First-principles data

Crystal  Symmetry  Case  Functional  S binding energy (one added atom) [eV]  Volume change on inserting one S atom [Å³]  M_tot(host cell + one S atom) − M_tot(host cell) [μB]
Zr8C4O  #115  point defect S_i  r2SCAN  3.21  10.3  0.00